DFT results

## BaLa5Sb6 (C2/m)
r2SCAN+rVV10 results
remark: metallic, and in good metals electrons carry most of the heat
Pugh's ratio B/G: 2.18
longitudinal sound velocity: 3.72 km/s
shear sound velocity: 1.99 km/s
Debye sound velocity vD: 2.22 km/s
Debye temperature: 200 K
theoretical minimum κL: 0.39 W/m-K

## Y2Pt2Al (C2/c)
r2SCAN results
remark: metallic, and in good metals electrons carry most of the heat
Pugh's ratio B/G: 2.79
longitudinal sound velocity: 4.23 km/s
shear sound velocity: 2.08 km/s
Debye sound velocity vD: 2.34 km/s
Debye temperature: 254 K
theoretical minimum κL: 0.62 W/m-K